Calculated properties

At the AM05 level, NbW4MoC6 (P-6m2, No. 187) shows a unit cell volume (Z = 1) of 124.6 Å³ and a volume per atom of 10.38 Å³.
According to DFT (PBEsol), ZnIn2SnN4 (I-4, No. 82) has a unit cell volume (Z = 2) of 230.7 Å³ and a volume per atom of 14.42 Å³.
At the r2SCAN meta-GGA level, MgWN2 (P6_3/mmc, No. 194) shows a unit cell volume (8 atoms) of 77.44 Å³.
At the r2SCAN+D3(BJ) level, NbWSe4 (Pm, No. 6) shows a unit cell volume (Z = 1) of 126.6 Å³.
According to r2SCAN+U, SrFe(PO4)2 (P-1, No. 2) has a unit cell volume of 312.5 Å³, a number of atoms in the cell of 24 and a volume per atom of 13.02 Å³.
According to PET-MAD-S 1.6 (machine-learned potential), La4Cd4SiGe3 (C2, No. 5) has a unit cell volume (24 atoms) of 615.0 Å³.
According to r2SCAN+D4, In2O3 (Pbcn) has a unit cell volume (20 atoms) of 245.1 Å³.
According to r2SCAN meta-GGA, SiGe (Pmma, No. 51) has a unit cell volume of 85.43 Å³ and a number of formula units Z of 2.
At the DFT (PBEsol) level, ordered Mg0.25Zn0.75O (P-43m, No. 215) shows a unit cell volume (8 atoms) of 94.30 Å³.
According to r2SCAN meta-GGA, PbSi3Ge4 (Pmm2) has a unit cell volume (Z = 1) of 188.4 Å³.
According to MACE-MPA-0 (machine-learned potential), LuInB2O6 (R-3, No. 148) has a unit cell volume (hexagonal axes, 30 atoms) of 333.0 Å³.
At the r2SCAN meta-GGA level, BaSrTe2 (P4/mmm) shows a unit cell volume (4 atoms) of 164.2 Å³.
At the r2SCAN meta-GGA level, Sr3CaIr2Rh6 (R3m) shows a unit cell volume (hexagonal axes) of 674.5 Å³, a number of formula units Z of 3 and a volume per atom of 18.74 Å³.
According to r2SCAN+rVV10, Pt4Zn3Al (I4/mmm, No. 139) has a unit cell volume (Z = 2) of 224.8 Å³.
At the r2SCAN meta-GGA level, FeCo3P4 (Pm) shows a unit cell volume of 89.60 Å³, a number of atoms in the cell of 8 and a volume per atom of 11.20 Å³.
At the DFT (PBEsol) level, NaSnP (P3m1, No. 156) shows a unit cell volume of 75.75 Å³ and a number of atoms in the cell of 3.
According to r2SCAN meta-GGA, NaAlTe2 (I222) has a unit cell volume (Z = 4) of 617.1 Å³.
At the PET-OMat-S (machine-learned potential) level, NiFe (Pm-3m, No. 221) shows a unit cell volume (2 atoms) of 22.89 Å³ and a volume per atom of 11.45 Å³.
At the DFT-LDA level, NbAl (P6_3/mmc, No. 194) shows a unit cell volume (4 atoms) of 66.24 Å³.
According to DFT-LDA, ordered AlP0.5Sb0.5 (P-4m2, No. 115) has a unit cell volume of 95.65 Å³ and a number of atoms in the cell of 4.
At the PET-OMat-S (machine-learned potential) level, Sr2Pt6Sn (C2/m) shows a unit cell volume of 368.3 Å³ and a number of atoms in the cell of 18.
According to HSE06 hybrid DFT, ZrNb3C4 (Cmmm, No. 65) has a unit cell volume (Z = 2) of 183.0 Å³.
According to DFT (PBEsol), Sr2Ga2Al (C2/m, No. 12) has a unit cell volume (Z = 4) of 518.5 Å³.
According to PET-OMat-S (machine-learned potential), La2Sc2InN5 (R3m) has a unit cell volume (hexagonal axes, 30 atoms) of 434.3 Å³.
According to r2SCAN+D3(BJ), WV2S5Te (Cm, No. 8) has a unit cell volume of 341.1 Å³, a number of atoms in the cell of 18 and a volume per atom of 18.95 Å³.
At the r2SCAN meta-GGA level, CaMg3La2Pt4 (C222, No. 21) shows a unit cell volume of 443.9 Å³ and a number of formula units Z of 2.
According to DFT (PBEsol), Sn4ZnPbS2Te4 (Cm) has a unit cell volume (24 atoms) of 699.3 Å³.
According to r2SCAN+rVV10, Ru2SiO7 (C2221) has a unit cell volume of 446.0 Å³ and a number of formula units Z of 4.
At the DFT (PBEsol) level, Ca2LaTaO6 (R-3, No. 148) shows a unit cell volume (hexagonal axes, Z = 3) of 427.3 Å³.
According to DFT (PBE), InBPAs (P3m1, No. 156) has a unit cell volume (Z = 1) of 77.26 Å³.
According to DFT (PBE), FeOF (Pmn2_1, No. 31) has a unit cell volume of 66.90 Å³, a number of atoms in the cell of 6 and a volume per atom of 11.15 Å³.
According to r2SCAN meta-GGA, NaZnAs (P4/nmm, No. 129) has a unit cell volume of 121.0 Å³ and a number of atoms in the cell of 6.